{"formula": "calcium pyrotantalate (Ca2Ta2O7)", "sg": "Fd-3m", "xc": "DFT-r2SCAN", "ω_max [1/cm]": 918, "arithmetic mean of the phonon frequencies [1/cm]": 340, "Debye temperature θ_D from the average phonon frequency [K]": 653, "largest gap in the phonon spectrum [1/cm]": 114, "ZPVE [meV atom⁻¹]": 63.3, "c_v at 298 K [J/g·K]": 0.387}
{"formula": "CoSi3P3", "sg": "P21", "xc": "DFT-r2SCAN", "ω_max [1/cm]": 521, "frequency of the highest longitudinal optical (LO) mode at the Γ point [1/cm]": 521, "arithmetic mean of the phonon frequencies [1/cm]": 327, "Debye temperature θ_D from the average phonon frequency [K]": 627, "largest gap in the phonon spectrum [1/cm]": 6, "ZPVE [meV atom⁻¹]": 60.8}
{"formula": "calcium-ferrite-type CaGa2O4", "sg": "Pnma", "xc": "DFT-r2SCAN", "ω_max [1/cm]": 679, "arithmetic mean of the phonon frequencies [1/cm]": 360, "Debye temperature θ_D from the average phonon frequency [K]": 691, "largest gap in the phonon spectrum [1/cm]": 0, "ZPVE [meV atom⁻¹]": 67.0, "c_v at 298 K [J/g·K]": 0.551}
{"formula": "iron(II) titanate (FeTiO3)", "sg": "Cc", "xc": "r²SCAN+U", "ω_max [1/cm]": 759, "frequency of the highest longitudinal optical (LO) mode at the Γ point [1/cm]": 759, "arithmetic mean of the phonon frequencies [1/cm]": 356, "Debye temperature θ_D from the average phonon frequency [K]": 683, "largest gap in the phonon spectrum [1/cm]": 60, "ZPVE [meV atom⁻¹]": 66.3}
{"formula": "silver tin phosphide Ag3SnP7", "sg": "P21/m", "xc": "DFT-r2SCAN", "ω_max [1/cm]": 473, "arithmetic mean of the phonon frequencies [1/cm]": 233, "Debye temperature θ_D from the average phonon frequency [K]": 446, "largest gap in the phonon spectrum [1/cm]": 40, "ZPVE [meV atom⁻¹]": 43.3, "c_v at 298 K [J/g·K]": 0.365}
{"formula": "CaScS2F", "sg": "P4/nmm", "xc": "DFT-r2SCAN", "ω_max [1/cm]": 472, "frequency of the highest longitudinal optical (LO) mode at the Γ point [1/cm]": 472, "arithmetic mean of the phonon frequencies [1/cm]": 228, "Debye temperature θ_D from the average phonon frequency [K]": 438, "largest gap in the phonon spectrum [1/cm]": 0, "ZPVE [meV atom⁻¹]": 42.4}
{"formula": "barium silver scandium oxide Ba2AgScO4", "sg": "P4/mmm", "xc": "DFT-r2SCAN", "ω_max [1/cm]": 731, "frequency of the highest longitudinal optical (LO) mode at the Γ point [1/cm]": 645, "arithmetic mean of the phonon frequencies [1/cm]": 250, "Debye temperature θ_D from the average phonon frequency [K]": 479, "largest gap in the phonon spectrum [1/cm]": 47, "ZPVE [meV atom⁻¹]": 46.4}
{"formula": "GdFe(CN)6·4H2O", "sg": "Cmcm", "xc": "r²SCAN+rVV10", "ω_max [1/cm]": 3757, "frequency of the highest longitudinal optical (LO) mode at the Γ point [1/cm]": 3757, "arithmetic mean of the phonon frequencies [1/cm]": 876, "Debye temperature θ_D from the average phonon frequency [K]": 1681, "largest gap in the phonon spectrum [1/cm]": 1207, "ZPVE [meV atom⁻¹]": 162.9}
{"formula": "Ba2LaAlTe5", "sg": "Cmc21", "xc": "r²SCAN+rVV10", "ω_max [1/cm]": 345, "frequency of the highest longitudinal optical (LO) mode at the Γ point [1/cm]": 345, "arithmetic mean of the phonon frequencies [1/cm]": 108, "Debye temperature θ_D from the average phonon frequency [K]": 207, "largest gap in the phonon spectrum [1/cm]": 59, "ZPVE [meV atom⁻¹]": 20.1}
{"formula": "calcium nickel titanium oxide Ca3NiTiO6", "sg": "R-3c", "xc": "r²SCAN+U", "ω_max [1/cm]": 712, "arithmetic mean of the phonon frequencies [1/cm]": 316, "Debye temperature θ_D from the average phonon frequency [K]": 607, "largest gap in the phonon spectrum [1/cm]": 15, "ZPVE [meV atom⁻¹]": 58.8, "c_v at 298 K [J/g·K]": 0.687}
{"formula": "Ca2H3Br", "sg": "P-3m1", "xc": "DFT-r2SCAN", "ω_max [1/cm]": 1149, "frequency of the highest longitudinal optical (LO) mode at the Γ point [1/cm]": 1149, "arithmetic mean of the phonon frequencies [1/cm]": 510, "Debye temperature θ_D from the average phonon frequency [K]": 978, "largest gap in the phonon spectrum [1/cm]": 225, "ZPVE [meV atom⁻¹]": 94.8}
{"formula": "Y-Au-Al compound YAuAl", "sg": "Pnma", "xc": "DFT-r2SCAN", "ω_max [1/cm]": 304, "arithmetic mean of the phonon frequencies [1/cm]": 154, "Debye temperature θ_D from the average phonon frequency [K]": 296, "largest gap in the phonon spectrum [1/cm]": 50, "ZPVE [meV atom⁻¹]": 28.7, "c_v at 298 K [J/g·K]": 0.226}
{"formula": "chromium trioxide (CrO3)", "sg": "P21/c", "xc": "r²SCAN+rVV10", "ω_max [1/cm]": 1112, "frequency of the highest longitudinal optical (LO) mode at the Γ point [1/cm]": 1112, "arithmetic mean of the phonon frequencies [1/cm]": 437, "Debye temperature θ_D from the average phonon frequency [K]": 837, "largest gap in the phonon spectrum [1/cm]": 157, "ZPVE [meV atom⁻¹]": 81.2}
{"formula": "AuS", "sg": "C2/m", "xc": "r²SCAN+rVV10", "ω_max [1/cm]": 362, "arithmetic mean of the phonon frequencies [1/cm]": 196, "Debye temperature θ_D from the average phonon frequency [K]": 376, "largest gap in the phonon spectrum [1/cm]": 95, "ZPVE [meV atom⁻¹]": 36.5, "c_v at 298 K [J/g·K]": 0.197}
{"formula": "K2B2Se7", "sg": "C2/c", "xc": "r²SCAN+rVV10", "ω_max [1/cm]": 669, "arithmetic mean of the phonon frequencies [1/cm]": 220, "Debye temperature θ_D from the average phonon frequency [K]": 423, "largest gap in the phonon spectrum [1/cm]": 278, "ZPVE [meV atom⁻¹]": 41.0, "c_v at 298 K [J/g·K]": 0.369}
{"formula": "barium strontium iron oxide Ba2SrFe2O6", "sg": "I4/mmm", "xc": "r²SCAN+U", "ω_max [1/cm]": 628, "frequency of the highest longitudinal optical (LO) mode at the Γ point [1/cm]": 611, "arithmetic mean of the phonon frequencies [1/cm]": 274, "Debye temperature θ_D from the average phonon frequency [K]": 526, "largest gap in the phonon spectrum [1/cm]": 0, "ZPVE [meV atom⁻¹]": 51.0}
{"formula": "platinum zinc phosphide Pt5ZnP", "sg": "P4/mmm", "xc": "DFT-r2SCAN", "ω_max [1/cm]": 336, "arithmetic mean of the phonon frequencies [1/cm]": 143, "Debye temperature θ_D from the average phonon frequency [K]": 274, "largest gap in the phonon spectrum [1/cm]": 59, "ZPVE [meV atom⁻¹]": 26.6, "c_v at 298 K [J/g·K]": 0.155}
{"formula": "AgGaSnSe4", "sg": "I-4", "xc": "r²SCAN+rVV10", "ω_max [1/cm]": 261, "frequency of the highest longitudinal optical (LO) mode at the Γ point [1/cm]": 261, "arithmetic mean of the phonon frequencies [1/cm]": 139, "Debye temperature θ_D from the average phonon frequency [K]": 267, "largest gap in the phonon spectrum [1/cm]": 13, "ZPVE [meV atom⁻¹]": 25.9}
{"formula": "copper ruthenium fluoride CuRuF6", "sg": "P-1", "xc": "DFT-r2SCAN", "remark": "may be too low, without LO-TO splitting", "ω_max [1/cm]": 643}
{"formula": "calcium niobium oxide Ca3NbO6", "sg": "R-3", "xc": "DFT-r2SCAN", "remark": "has imaginary modes; may be too low, without LO-TO splitting", "ω_max [1/cm]": 721}
{"formula": "weberite-type calcium pyroantimonate", "xc": "DFT-r2SCAN", "ω_max [1/cm]": 856, "arithmetic mean of the phonon frequencies [1/cm]": 366, "Debye temperature θ_D from the average phonon frequency [K]": 702, "largest gap in the phonon spectrum [1/cm]": 16, "ZPVE [meV atom⁻¹]": 68.1, "c_v at 298 K [J/g·K]": 0.477}
{"formula": "VAg3SeS3", "sg": "R3m", "xc": "r²SCAN+rVV10", "ω_max [1/cm]": 410, "frequency of the highest longitudinal optical (LO) mode at the Γ point [1/cm]": 407, "arithmetic mean of the phonon frequencies [1/cm]": 186, "Debye temperature θ_D from the average phonon frequency [K]": 356, "largest gap in the phonon spectrum [1/cm]": 62, "ZPVE [meV atom⁻¹]": 34.5}
{"formula": "orthorhombic inverse perovskite Ca3GeO", "sg": "Pnma", "xc": "DFT-r2SCAN", "ω_max [1/cm]": 429, "arithmetic mean of the phonon frequencies [1/cm]": 204, "Debye temperature θ_D from the average phonon frequency [K]": 392, "largest gap in the phonon spectrum [1/cm]": 0, "ZPVE [meV atom⁻¹]": 38.0, "c_v at 298 K [J/g·K]": 0.543}
{"formula": "BaCuF4", "sg": "Cmc21", "xc": "DFT-r2SCAN", "ω_max [1/cm]": 568, "frequency of the highest longitudinal optical (LO) mode at the Γ point [1/cm]": 568, "arithmetic mean of the phonon frequencies [1/cm]": 222, "Debye temperature θ_D from the average phonon frequency [K]": 426, "largest gap in the phonon spectrum [1/cm]": 28, "ZPVE [meV atom⁻¹]": 41.3}
{"formula": "strontium vanadium oxide Sr2V3O8", "sg": "C2/m", "xc": "r²SCAN+U", "ω_max [1/cm]": 789, "frequency of the highest longitudinal optical (LO) mode at the Γ point [1/cm]": 789}
{"formula": "gamma-nickel", "measured": "Debye temperature = 375 K (fcc)", "xc": "DFT-r2SCAN", "ω_max [1/cm]": 304, "arithmetic mean of the phonon frequencies [1/cm]": 209, "Debye temperature θ_D from the average phonon frequency [K]": 401, "largest gap in the phonon spectrum [1/cm]": 0, "ZPVE [meV atom⁻¹]": 38.8, "c_v at 298 K [J/g·K]": 0.389}
{"formula": "ZrCuSiAs-type ZnLaAsO", "xc": "DFT-r2SCAN", "ω_max [1/cm]": 531, "frequency of the highest longitudinal optical (LO) mode at the Γ point [1/cm]": 531, "arithmetic mean of the phonon frequencies [1/cm]": 194, "Debye temperature θ_D from the average phonon frequency [K]": 372, "largest gap in the phonon spectrum [1/cm]": 37, "ZPVE [meV atom⁻¹]": 36.0}
{"formula": "plumboselite (Pb3O5Se)", "xc": "r²SCAN+rVV10", "ω_max [1/cm]": 795, "frequency of the highest longitudinal optical (LO) mode at the Γ point [1/cm]": 795, "arithmetic mean of the phonon frequencies [1/cm]": 268, "Debye temperature θ_D from the average phonon frequency [K]": 514, "largest gap in the phonon spectrum [1/cm]": 135, "ZPVE [meV atom⁻¹]": 49.8}
{"formula": "perovskite ErLaO3", "xc": "DFT-r2SCAN", "ω_max [1/cm]": 630, "arithmetic mean of the phonon frequencies [1/cm]": 273, "Debye temperature θ_D from the average phonon frequency [K]": 523, "largest gap in the phonon spectrum [1/cm]": 50, "ZPVE [meV atom⁻¹]": 50.7, "c_v at 298 K [J/g·K]": 0.297}
{"formula": "Y-Pt-Ga compound Y4PtGa12", "sg": "Im-3m", "xc": "DFT-r2SCAN", "ω_max [1/cm]": 216, "arithmetic mean of the phonon frequencies [1/cm]": 141, "Debye temperature θ_D from the average phonon frequency [K]": 270, "largest gap in the phonon spectrum [1/cm]": 0, "ZPVE [meV atom⁻¹]": 26.2, "c_v at 298 K [J/g·K]": 0.293}
{"formula": "Gd5O10Se2Br3", "sg": "C2/m", "xc": "DFT-r2SCAN", "ω_max [1/cm]": 917, "frequency of the highest longitudinal optical (LO) mode at the Γ point [1/cm]": 917, "arithmetic mean of the phonon frequencies [1/cm]": 280, "Debye temperature θ_D from the average phonon frequency [K]": 537, "largest gap in the phonon spectrum [1/cm]": 141, "ZPVE [meV atom⁻¹]": 52.0}
{"formula": "La-In compound LaIn3", "sg": "Pm-3m", "measured": "Debye temperature = 170 K (AuCu3 type, calorimetric, fit to heat capacity over 7-300 K)", "xc": "DFT-r2SCAN", "ω_max [1/cm]": 150, "arithmetic mean of the phonon frequencies [1/cm]": 90, "Debye temperature θ_D from the average phonon frequency [K]": 173, "largest gap in the phonon spectrum [1/cm]": 8, "ZPVE [meV atom⁻¹]": 16.8, "c_v at 298 K [J/g·K]": 0.203}